First-principles data

According to PBEsol+D3(BJ), cubic InSnAs in No. 216 has a volume of the conventional unit cell (Z = 4) of 321.4 Å³. According to PET-MAD-S 1.6 (machine-learned potential), diamond cubic Pb has a volume of the conventional unit cell (8 atoms) of 331.6 Å³ and a volume per atom of 41.45 Å³. At the PET-MAD-S 1.6 (machine-learned potential) level, cubic Y₄PTe₃ in No. 221 shows a volume of the conventional unit cell of 221.0 Å³ and a number of atoms in the cell of 8. At the DFT-r2SCAN level, rhombohedral SrSiF₆ in No. 166 shows a volume of the conventional unit cell (hexagonal axes, 24 atoms) of 279.4 Å³. According to MACE-MPA-0+D3(BJ) (machine-learned potential), orthorhombic KLaZr₂O₆ in No. 44 has a volume of the conventional unit cell (20 atoms) of 281.6 Å³. According to r²SCAN+rVV10, tetragonal Sr₂Ti₂As₂OF₂ in No. 139 has a volume of the conventional unit cell of 314.0 Å³, a number of formula units Z of 2 and a volume per atom of 17.45 Å³. According to DFT-r2SCAN, orthorhombic SrPtO₃ in No. 63 has a volume of the conventional unit cell (Z = 4) of 249.2 Å³. According to r²SCAN+U, FeSi2O5(OH) in C2 has a volume of the conventional unit cell (40 atoms) of 458.4 Å³. According to PET-OMat-S (machine-learned potential), orthorhombic Nb₂CN in No. 74 has a volume of the conventional unit cell of 362.2 Å³ and a number of atoms in the cell of 32. At the DFT-r2SCAN level, trigonal LaCuSe₂ in No. 156 shows a volume of the conventional unit cell of 102.3 Å³ and a number of atoms in the cell of 4. At the DFT-r2SCAN level, orthorhombic SnWO₄ in No. 52 shows a volume of the conventional unit cell (24 atoms) of 330.7 Å³. At the DFT-r2SCAN level, cubic ZrCo₄Rh in No. 216 shows a volume of the conventional unit cell of 310.1 Å³ and a number of formula units Z of 4. According to DFT-r2SCAN, monoclinic LiAgCr₂S₄ in No. 8 has a volume of the conventional unit cell (Z = 4) of 547.5 Å³. According to DFT-r2SCAN, monoclinic Li₂YScO₄ in No. 11 has a volume of the conventional unit cell (Z = 2) of 180.6 Å³. According to DFT-HSE06, cubic Ba₂SrMoO₆ in No. 225 has a volume of the conventional unit cell of 632.3 Å³ and a number of atoms in the cell of 40. At the DFT-r2SCAN level, Cu2Be3S4 in P-4m2 shows a volume of the conventional unit cell of 129.5 Å³ and a number of atoms in the cell of 9. At the DFT-r2SCAN level, monoclinic CoCu₂Ni in No. 12 shows a volume of the conventional unit cell of 88.41 Å³ and a number of atoms in the cell of 8. At the PET-OMAD-S (machine-learned potential) level, tetragonal LaPtGa₃ in No. 107 shows a volume of the conventional unit cell of 195.2 Å³ and a number of atoms in the cell of 10. At the SevenNet-0 (machine-learned potential) level, Li2MgH4 in I4/mmm shows a volume of the conventional unit cell of 147.4 Å³, a number of formula units Z of 2 and a volume per atom of 10.53 Å³. According to r²SCAN+U, orthorhombic LaMnO₃ has a volume of the conventional unit cell (Z = 4) of 242.6 Å³ and a volume per atom of 12.13 Å³. At the DFT (LDA) level, rhombohedral Al in No. 166 shows a volume of the conventional unit cell (hexagonal axes, 36 atoms) of 816.4 Å³ and a volume per atom of 22.68 Å³. At the DFT-r2SCAN level, trigonal BaSrPt₂Ga₂ in No. 164 shows a volume of the conventional unit cell of 152.3 Å³ and a number of formula units Z of 1. At the HISS+SOC level, monoclinic Cd₂Ge₂P₃Sb in No. 5 shows a volume of the conventional unit cell of 384.7 Å³ and a number of formula units Z of 2. At the r²SCAN+U+rVV10 level, orthorhombic CsFeI₄ in No. 62 shows a volume of the conventional unit cell (Z = 4) of 1095 Å³. At the DFT-r2SCAN level, monoclinic BaBeTe₂ in No. 15 shows a volume of the conventional unit cell of 512.3 Å³, a number of formula units Z of 4 and a volume per atom of 32.02 Å³. At the DFT-PBEsol level, hexagonal EuPdP in No. 194 shows a volume of the conventional unit cell of 118.4 Å³ and a number of formula units Z of 2. At the DFT-HSE06 level, orthorhombic BaRhGe₃ in No. 42 shows a volume of the conventional unit cell of 419.7 Å³ and a number of formula units Z of 4. According to DFT-r2SCAN, D03 Fe₃Ga in No. 225 has a volume of the conventional unit cell (Z = 4) of 194.1 Å³ and a volume per atom of 12.13 Å³. According to DFT-r2SCAN, TiMoC2 in R-3m has a volume of the conventional unit cell (hexagonal axes, 12 atoms) of 122.5 Å³. According to DFT-HSE06, tetragonal SiO₂ in No. 141 has a volume of the conventional unit cell of 102.0 Å³ and a number of formula units Z of 4. According to DFT-r2SCAN, rhombohedral CaNdNi₆ in No. 160 has a volume of the conventional unit cell (hexagonal axes) of 1043 Å³ and a number of atoms in the cell of 72. According to Tersoff (force field), hexagonal CSi₅ in No. 187 has a volume of the conventional unit cell (12 atoms) of 196.0 Å³.